At the r²SCAN level, the Mössbauer signal from 121Sb nuclei in Rh2BiSb [P-6m2] shows a δIS (Sb, rel. to InSb) of 1.01 mm/s, a nuclear quadrupole coupling constant of antimony of -3.34 mm/s, an EFG tensor eigenvalue Vzz for Sb of 7.63 ×10²¹ V/m² and a Sb quadrupolar asymmetry parameter ηQ of 0.00.